Crystal & Symmetry & Case & Theory & Work function [eV] \\
\hline
CaSn4Se6 & - & slab model of the (100) surface, thickness ≈ 9 Å, indices referred to the ordered cell, S substituted for the outermost Se & HSEsol & 4.96 \\
HoSnGe (131) & No. 63 & - & r²SCAN & 4.03 \\